With r²SCAN, we obtain for MgZr2Pt9 [P4/mmm] a Fermi-level DOS projected onto Zr 4d orbitals (per eV per Zr atom) of 0.16 and a Fermi-level DOS projected onto Pt 5d orbitals (per eV per Pt atom) of 0.60.
With r2SCAN+U+rVV10, we obtain for KMnPuBr6 [P-31c, #163] a convex hull distance ΔE_hull of 44 meV atom⁻¹, a density of 4.41 g/cm³ and a formation energy per atom including spin-orbit coupling of -1.685 eV per atom.
With G0W0+BSE, we obtain for Sr2PbO4 [P21/m] (at 4 GPa) a binding energy E_b of the lowest-energy direct exciton of 0.774 eV and a lowest dipole-allowed exciton energy of 2.549 eV.
With r²SCAN, we obtain for Co8IrS8 [Fm-3m, #225] an interband imaginary permittivity ε″ at 0.5 eV of 52, an interband imaginary permittivity ε″ at 0.75 eV of 37, an interband imaginary permittivity ε″ at 1 eV of 30, an interband imaginary permittivity ε″ at 1.25 eV of 21, an interband imaginary permittivity ε″ at 1.5 eV of 20 and an interband imaginary permittivity ε″ at 2 eV of 28.
Calculations on Rb2MnNp2Te6 [C2/m, #12] with r2SCAN+rVV10 yield a volume per atom of 38 Å³/atom.
With PET-OMat-S (machine-learned potential), we obtain for Li2InAlS2Se2 [C2, #5] a lowest ω_opt(Γ) (< 0 if imaginary) of 78.31 cm⁻¹.
With r²SCAN, we obtain for CrPd2Pt5 [I4/mmm] an elastic stiffness C11 of 310 GPa, an elastic stiffness C12 of 199 GPa, an elastic stiffness C13 of 189 GPa, an elastic stiffness C33 of 300 GPa, an elastic stiffness C44 of 85.7 GPa and an elastic stiffness C66 of 98.3 GPa.
Calculations on SrAg2MgCl6 [R3, #146] with r2SCAN+rVV10 shifted to the HSE06 gap yield a static refractive index n(0) of 1.79, an ε_inf of 3.20, a RI at 589 nm of 1.82, a long-wavelength birefringence of 0.016, a birefringence Δn at 589 nm of 0.017 and a V-number of 40.
Calculations on the (001) surface of Cs3AsSe4 [Pnma] (ending in Cs over Se, 2 Se, As and 2 Cs, from the bulk band edges) with HSE06 yield an E_vac − E_VBM of 5.7 eV.
With r2SCAN+rVV10, we obtain for C10H12IN3 [P-1, #2] a formation energy of 0.0 eV per atom.
With r²SCAN, we obtain for SrAu4Ge3 [P4/mmm, #123] a ρλ along the worst axis of 22.8 ×10⁻¹⁶ Ω m².
Calculations on C16H16ClNO3S [P21, #4] with r2SCAN+rVV10 yield a principal EFG component V_zz at the N site of -11.7 ×10²¹ V/m², an EFG asymmetry (N) of 0.11, a N NQCC (absolute value) of 5.76 MHz, a highest-frequency N NQR line of 4.47 MHz, a principal EFG component V_zz at the S site of -18.6 ×10²¹ V/m² and an EFG asymmetry (S) of 0.83.
Calculations on Ca2Ag2In [Immm, #71] with r²SCAN yield a principal EFG component V_zz at the Ca site of 0.75 ×10²¹ V/m², an EFG asymmetry (Ca) of 0.24, a Ca NQCC (absolute value) of 0.738 MHz, a highest-frequency Ca NQR line of 0.157 MHz, a principal EFG component V_zz at the Ag site of 12.3 ×10²¹ V/m² and an EFG asymmetry (Ag) of 0.15.
Calculations on cubic Laves phase HfMo2 with r²SCAN yield a per-axis rms displacement of Hf atoms from equilibrium at 298 K of 0.064 angstrom and a per-axis rms displacement of Mo atoms from equilibrium at 298 K of 0.060 angstrom.
Calculations on Y2Cu2O5 [Pnma, #62] (temp. 300 K) with r²SCAN yield a 50% quantile of the κ_L-weighted phonon frequency distribution for a 100 nm grain size of 65 cm⁻¹ and a 90% quantile of the κ_L-weighted phonon frequency distribution for a 100 nm grain size of 182 cm⁻¹.
With r2SCAN + spin-orbit coupling, we obtain for positive charge carriers (holes) in TeOF2 [P21, #4] a (S²σ/τ)_max at T = 300 K of 7.8 ×10¹⁰ W/(m K² s), a (S²σ/τ)_max at T = 600 K of 15 ×10¹⁰ W/(m K² s) and a (S²σ/τ)_max at T = 900 K of 17 ×10¹⁰ W/(m K² s).